Computed values

With DFT (r2SCAN), we obtain for Y2SiO5 (P21/c, no. 14) an E_hull of 12 meV atom⁻¹, an energy of cohesion of 7.03 eV per atom and a crystallographic density Dx of 4.75 g/cm3. In experiments on Y2SiO5 (C2/c), the density is 4.54 g/cm³.
Calculations on Rb3NaOs2O8 (P-3m1) with DFT (r2SCAN) yield an E_hull of 53 meV atom⁻¹, an energy of cohesion of 4.52 eV per atom, a crystallographic density Dx of 5.16 g/cm3 and a formation energy per atom including spin-orbit coupling of -1.503 eV per atom.
Calculations on BiIn2Te4 (P4/nnc, no. 126) with r2SCAN+rVV10 yield an E_hull of 0.0 meV atom⁻¹, an energy of cohesion of 2.92 eV per atom, a crystallographic density Dx of 6.24 g/cm3 and a formation energy per atom including spin-orbit coupling of -0.350 eV per atom.
Calculations on trigonal KLiSO4 with DFT (r2SCAN) yield an E_hull of 0.0 meV atom⁻¹, an energy of cohesion of 4.45 eV per atom and a crystallographic density Dx of 2.40 g/cm3. Experimentally, KLiSO4 (P63) has a density of 2.393 g/cm³ (293 K).
With r2SCAN+U, we obtain for AgPbPuCl6 (P42nm, no. 102) an E_hull of 40 meV atom⁻¹ and a crystallographic density Dx of 4.71 g/cm3.
Calculations on elpasolite Rb2KScF6 with DFT (r2SCAN) yield an E_hull of 10 meV atom⁻¹, an energy of cohesion of 4.72 eV per atom and a crystallographic density Dx of 3.34 g/cm3.
With DFT (r2SCAN), we obtain for GdAg2O4 (C2/c, no. 15) an E_hull of 0.0 meV atom⁻¹, an energy of cohesion of 4.49 eV per atom and a crystallographic density Dx of 8.06 g/cm3.
Calculations on PuNbO4 (C2/c, no. 15) with r2SCAN+U yield an E_hull of 0.0 meV atom⁻¹ and a crystallographic density Dx of 8.37 g/cm3. Experiment gives PuNbO4 (C2/c) a density of 8.29 g/cm³ (monoclinic).
With r2SCAN+rVV10, we obtain for CsTiPo2 (C2/c) an E_hull of 0.0 meV atom⁻¹, an energy of cohesion of 3.48 eV per atom, a crystallographic density Dx of 5.82 g/cm3 and a formation energy per atom including spin-orbit coupling of -0.746 eV per atom.
With r2SCAN+rVV10, we obtain for AgInTeS (I212121, no. 24) an E_hull of 44 meV atom⁻¹, an energy of cohesion of 3.26 eV per atom, a crystallographic density Dx of 5.59 g/cm3 and a formation energy per atom including spin-orbit coupling of -0.409 eV per atom.
With r2SCAN+rVV10, we obtain for GdSeAt (Pmmn, no. 59) an E_hull of 7 meV atom⁻¹, a crystallographic density Dx of 6.57 g/cm3 and a formation energy per atom including spin-orbit coupling of -1.716 eV per atom.
With DFT (r2SCAN), we obtain for Hg6Si2O7 (C2/m, no. 12) an E_hull of 0.0 meV atom⁻¹, an energy of cohesion of 3.54 eV per atom, a crystallographic density Dx of 8.90 g/cm3 and a formation energy per atom including spin-orbit coupling of -1.408 eV per atom. As measured, Hg6Si2O7 (C2/m) has a density of 9.11 g/cm³ (edgarbaileyite, calculated from cell data, X-ray cell).
With r2SCAN+rVV10, we obtain for CsBiMgSe3 (P21/m, no. 11) an E_hull of 24 meV atom⁻¹, an energy of cohesion of 3.30 eV per atom, a crystallographic density Dx of 4.96 g/cm3 and a formation energy per atom including spin-orbit coupling of -1.043 eV per atom.
With r2SCAN+U+rVV10, we obtain for FeUBr6 (C2/m, no. 12) an E_hull of 51 meV atom⁻¹, a crystallographic density Dx of 5.23 g/cm3 and a formation energy per atom including spin-orbit coupling of -1.269 eV per atom.
With r2SCAN+rVV10, we obtain for Ra(OH)Cl·2H2O (P4/nmm) an E_hull of 0.0 meV atom⁻¹, an energy of cohesion of 3.93 eV per atom, a crystallographic density Dx of 4.37 g/cm3 and a formation energy per atom including spin-orbit coupling of -1.604 eV per atom.
Calculations on Cs3NpSe4 (Cmmm, no. 65) with r2SCAN+rVV10 yield an E_hull of 99 meV atom⁻¹, an energy of cohesion of 3.65 eV per atom, a crystallographic density Dx of 5.13 g/cm3 and a formation energy per atom including spin-orbit coupling of -1.399 eV per atom.
Calculations on Cs2AgBi (Cmcm, no. 63) with r2SCAN+rVV10 yield an E_hull of 0.0 meV atom⁻¹, an energy of cohesion of 2.25 eV per atom, a crystallographic density Dx of 5.69 g/cm3 and a formation energy per atom including spin-orbit coupling of -0.417 eV per atom.
Calculations on W(PO4)F (C2/c, no. 15) with r2SCAN+U yield an E_hull of 0.0 meV atom⁻¹ and a crystallographic density Dx of 5.24 g/cm3.
Calculations on CoTi(PO4)2 (P-1, no. 2) with r2SCAN+U yield an E_hull of 34 meV atom⁻¹ and a crystallographic density Dx of 3.53 g/cm3.
Calculations on Ga2ZrBr6 (P21/c) with r2SCAN+rVV10 yield an E_hull of 27 meV atom⁻¹, an energy of cohesion of 3.46 eV per atom and a crystallographic density Dx of 4.34 g/cm3.
With r2SCAN+rVV10, we obtain for (H3O)2SO4·6H2O (Cc, no. 9) an E_hull of 1 meV atom⁻¹, an energy of cohesion of 3.68 eV per atom and a crystallographic density Dx of 1.46 g/cm3.
With r2SCAN+U+rVV10, we obtain for TlGe2VBr8 (P-3, no. 147) an E_hull of 61 meV atom⁻¹, a crystallographic density Dx of 4.90 g/cm3 and a formation energy per atom including spin-orbit coupling of -0.746 eV per atom.
Calculations on Tl2BiNpO6 (Fm-3m, no. 225) with DFT (r2SCAN) yield an E_hull of 92 meV atom⁻¹, an energy of cohesion of 4.55 eV per atom, a crystallographic density Dx of 9.52 g/cm3 and a formation energy per atom including spin-orbit coupling of -1.710 eV per atom.
With r2SCAN+rVV10, we obtain for Tl5YCl8 (C2, no. 5) an E_hull of 38 meV atom⁻¹, an energy of cohesion of 3.53 eV per atom, a crystallographic density Dx of 5.62 g/cm3 and a formation energy per atom including spin-orbit coupling of -1.568 eV per atom.